Computed values

ordered Sn0.125Ge0.875 (P-43m), (110)-oriented surface / r2SCAN+rVV10 / E_surf 1.18 J/m2
Zn8AlSi7Sb16 (I-4), (100)-oriented surface / DFT-r2SCAN / E_surf 0.63 J/m2
TiW7 (P4/mmm), (100)-oriented surface / DFT-r2SCAN / E_surf 3.38 J/m2
HfNi4As2 (P42/mnm), (210)-oriented surface, no spin / DFT-r2SCAN / E_surf 1.60 J/m2
zircon-type scandium vanadate (I41/amd), (310)-oriented surface / DFT-r2SCAN / E_surf 0.77 J/m2
ordered WTe0.5Se1.5 (P-6m2), (10-15)-oriented surface / r2SCAN+rVV10 (remark: may be polar) / E_surf 1.06 J/m2
MnFe2Co (F-43m), (211) surface / DFT-r2SCAN / E_surf 2.36 J/m2
TaFeGe (Pnma), (013)-oriented surface, no spin / DFT-PBEsol / E_surf 2.42 J/m2
CuAu I, (110)-oriented surface / r2SCAN+rVV10 / E_surf 1.61 J/m2
Hf4NbC4 (I4/m), (001)-oriented surface / DFT-r2SCAN / E_surf 1.87 J/m2
Sr2NiUO6 (P21/c), (010) surface, ending in half a plane of O over half a plane of O and Sr / r2SCAN+U / E_surf 1.04 J/m2
Cs2WO4 (Pnma), (001) surface, ending in Cs over 2 O / DFT-r2SCAN / E_surf 0.20 J/m2
Cs4RhO4 (C2/m), (010)-oriented surface, 13.2 Å film / HISS (remark: doubtful: it includes the strain energy of another functional's geometry) / E_surf 0.43 J/m2
Zr3Ti2Ga3 (P63/mcm), (10-11) surface, ending in half a plane of Zr over TiGa, ZrGa, TiGa and 2 Zr / DFT-r2SCAN / E_surf 1.96 J/m2
YRu3B2 (P6/mmm), (10-10)-oriented surface / DFT-PBEsol / E_surf 2.49 J/m2
K3Cu3P2 (R-3m), (0001)-oriented surface / r2SCAN+rVV10 (remark: may be polar) / E_surf 0.56 J/m2
Pd3S8 (R-3), (6-2-45)-oriented surface / DFT-r2SCAN (remark: perhaps lowered by a distortion) / E_surf 0.40 J/m2
SrMg2Ag (Cmcm), (010)-oriented surface, top layer Sr, then 2 Mg / DFT-r2SCAN / E_surf 0.59 J/m2
α-Co3Sn2, (100)-oriented surface, top layer Sn, then Co / DFT-r2SCAN / E_surf 1.27 J/m2
Cs3AlSb2 (P21/c), (010)-oriented surface / r2SCAN+rVV10 (remark: perhaps lowered by a distortion) / E_surf 0.30 J/m2
CaFe2(P2O7)2 (P-1), (112)-oriented surface, top layer O, then O and O / r2SCAN+U / E_surf 0.80 J/m2
TiTa2 (I4/mmm), (110)-oriented surface, 11.6 Å film / PBEsol+SOC / E_surf 2.36 J/m2
GaSbTe (Pnma), (201) surface / r2SCAN+rVV10 (remark: may be polar) / E_surf 0.53 J/m2
Au4SnSb3 (Pm-3m), (110)-oriented surface, top layer half a plane of Au2Sb2, then Au2SnSb / DFT-r2SCAN / E_surf 0.56 J/m2
SrCu2Ga8 (I4/mmm), (105)-oriented surface / DFT-r2SCAN / E_surf 0.87 J/m2
MgRh3Ge2 (Pnma), (001)-oriented surface / DFT-r2SCAN / E_surf 1.16 J/m2
Bi8TiF6 (P21/m), (111) surface / DFT-r2SCAN (remark: perhaps lowered by a distortion) / E_surf 0.12 J/m2
BaCoO2 (C2), (114)-oriented surface / DFT-r2SCAN / E_surf 0.67 J/m2
BaBi3 (Pm-3m), (311)-oriented surface, 9.1 Å film / DFT-r2SCAN / E_surf 0.28 J/m2
SrTa2H6 (Cc), (11-1)-oriented surface / DFT-r2SCAN / E_surf 1.09 J/m2
Cd3Se2S (P3m1), (10-12) surface / r2SCAN+rVV10 / E_surf 0.61 J/m2
MnRhCoZn (F-43m), (110) surface, 6.1 Å film / DFT-PBEsol / E_surf 2.20 J/m2